DFT results

- SiSe [C2/m]: r2SCAN+rVV10 magnetic moment 0.00 μB/formula unit